Calculated properties

rigid-ion Morse (force field) gives MgO (magnesium oxide) in F-43m a conventional cell volume of 97.00 Å³ and a number of atoms in the cell of 8. PBEsol gives PtRu intermetallic in R-3m a conventional cell volume (hexagonal axes, 6 atoms) of 84.90 Å³. vdW-DF2 predicts that Au in Fm-3m has a conventional cell volume of 82.00 Å³, a number of atoms in the cell of 4 and a volume per atom of 20.50 Å³. vdW-DF3-opt1 gives ordered Cd0.25Zn0.75Te0.5Se0.5 in Amm2 a conventional cell volume (16 atoms) of 428.1 Å³ and a volume per atom of 26.76 Å³. r2SCAN+rVV10 predicts that GeS4 in Fdd2 has a conventional cell volume (Z = 32) of 4467 Å³. r2SCAN gives CdZn2S3 (cadmium zinc sulfide) in Cmc2_1 a conventional cell volume of 511.4 Å³, a number of atoms in the cell of 24 and a volume per atom of 21.31 Å³. optB88-vdW gives AuPd3 intermetallic in Cmmm a conventional cell volume (8 atoms) of 128.6 Å³. r2SCAN+D4 predicts that Lu2HfS5 (lutetium hafnium sulfide) in P-1 has a conventional cell volume of 753.6 Å³ and a number of atoms in the cell of 32. SevenNet-0 (machine-learned potential) gives Be4SO3 in Amm2 a conventional cell volume (16 atoms) of 141.3 Å³. r2SCAN predicts that CaNi3Se4 (calcium nickel selenide) in Imm2 has a conventional cell volume (Z = 20) of 2987 Å³. PBEsol predicts that CuAl3 intermetallic in P4/mmm has a conventional cell volume (4 atoms) of 58.77 Å³ and a volume per atom of 14.69 Å³. PET-OMat-S (machine-learned potential) predicts that VCrSe2 (vanadium chromium selenide) in C2/m (remark: doubtful) has a conventional cell volume (8 atoms) of 142.7 Å³. r2SCAN gives Nb4Ru5Ni intermetallic in C2/m a conventional cell volume (20 atoms) of 302.5 Å³ and a volume per atom of 15.13 Å³. PBE predicts that Sr2TiZnO6 (strontium titanium zinc oxide) in P4/mmm has a conventional cell volume of 126.1 Å³ and a number of formula units Z of 1. PBEsol predicts that ordered Sn0.5Ge0.5 in P6_3mc has a conventional cell volume (4 atoms) of 114.0 Å³. LDA predicts that ZrTaNi2Au2Al2 in P3m1 has a conventional cell volume of 122.8 Å³, a number of atoms in the cell of 8 and a volume per atom of 15.35 Å³. r2SCAN+rVV10 predicts that RhPdAs (rhodium palladium arsenide) in P4/nmm has a conventional cell volume (Z = 2) of 92.10 Å³. PET-OMAD-S (machine-learned potential) gives Nb2AsP in Imm2 a conventional cell volume of 131.1 Å³ and a number of formula units Z of 2. r2SCAN predicts that OsO3 in Pm-3m has a conventional cell volume (4 atoms) of 51.88 Å³. r2SCAN gives ScAlO3 in R-3 a conventional cell volume (hexagonal axes, Z = 6) of 300.9 Å³. PET-OMat-S (machine-learned potential) predicts that KNaMnH6 (potassium sodium manganese hydride) in P4_2/mmc has a conventional cell volume of 240.0 Å³ and a number of formula units Z of 2. MEAM (force field) predicts that CoNiAl2 intermetallic in P4/mmm has a conventional cell volume of 47.36 Å³ and a number of atoms in the cell of 4. HSE06 gives KZn2BO3Cl2 in R32 a conventional cell volume (hexagonal axes, 27 atoms) of 571.2 Å³ and a volume per atom of 21.16 Å³. r2SCAN+U gives Mg4MnO5 in C2/m a conventional cell volume of 193.2 Å³ and a number of atoms in the cell of 20.